According to WC, PbBa2S3 in P-3m1, no. 164 has a cell volume of 179.0 Å³ and a number of formula units Z of 1.
According to TPSS, ordered CdS0.5Se0.5 in R-3m, no. 166 has a cell volume V (hexagonal axes) of 263.3 Å³ and a number of atoms in the cell of 12.